{"formula": "NaZn2ScS4", "sg": "P-3m1", "case": "temperature: 300", "xc": "r2SCAN", "highest principal lattice thermal conductivity (LTC) at 300 K from an r2SCAN phonon BTE calculation [W/m-K]": 7.37, "lowest directional κL at 300 K (r2SCAN) [W/m-K]": 2.07, "r2SCAN anisotropy ratio (max/min) of the lattice thermal conductivity κL at 300 K": 3.6, "κL (avg., isotopically pure, 300 K, r2SCAN-BTE) [W/m-K]": 5.76, "mode-averaged phonon linewidth normalized by frequency at 300 K with the r2SCAN meta-GGA [%]": 1.6, "relative coherence contribution to the lattice thermal conductivity at 300 K (BTE, r2SCAN) [%]": 4}
{"formula": "Fe2Se3S", "sg": "Pm", "xc": "r2SCAN", "crystallographic density Dx [g/cm³]": 6.70, "cohesive energy per atom [eV/atom]": 3.64}
{"formula": "K3CoS3", "sg": "C2/m", "xc": "r2SCAN", "crystallographic density Dx [g/cm³]": 2.31, "ΔE vs. competing phases [meV atom⁻¹]": 9, "cohesive energy per atom [eV/atom]": 3.37}
{"formula": "Al5Sb4As", "sg": "I-4", "xc": "PET-MAD-S 1.6+D3(BJ) (machine-learned potential)", "frequency of the lowest Γ-point optical mode (negative values denote imaginary frequencies) [cm⁻¹]": 80.89}